First-principles data

Within an estimate of Ce³⁺'s light (r2SCAN+U ΔSCF and a learned potential's force constants), Sr4ZrO6 in R-3c is found to have a Ce(III) luminescence Stokes shift (est.) of 0.32 eV and an estimated FWHM of each of the two Ce³⁺ emission bands at 300 K of 229 meV.
Li2CaMgAl2N4 in P-1 was studied in an estimate of Ce³⁺'s light (r2SCAN+U ΔSCF and a learned potential's force constants), where its Ce(III) luminescence Stokes shift (est.) equals 0.24 eV and its estimated FWHM of each of the two Ce³⁺ emission bands at 300 K equals 217 meV.